First-principles data

Q: What does HSE06 give for CsS₂O₄ in P2₁/c?
A: The calculated least direct gap is 3.80 eV and the calculated band gap with spin-orbit coupling is 3.80 eV.